Calculated properties

- Co3Pt2Ni3 (No. 99): PBE volume of the unit cell 97.74 Å³, number of formula units Z 1, volume per atom 12.22 Å³
- Ni3Au2Ga2 (No. 166): r2SCAN volume of the unit cell (hexagonal axes) 292.1 Å³, number of atoms in the cell 21
- Fe5Co7Si8 (No. 10): r2SCAN volume of the unit cell 211.6 Å³, number of formula units Z 1
- RuIrO4 (No. 65): optB88-vdW volume of the unit cell 129.2 Å³, number of atoms in the cell 12
- K2NdAcO4 (No. 10): r2SCAN volume of the unit cell 151.4 Å³, number of formula units Z 1
- Y4Ni2Pd (No. 122): r2SCAN volume of the unit cell 633.4 Å³, number of atoms in the cell 28
- SbAsSe3 (No. 62): r2SCAN volume of the unit cell 538.4 Å³, number of formula units Z 4
- TiMoRu2 (No. 123): PBE volume of the unit cell (4 atoms) 59.33 Å³, volume per atom 14.83 Å³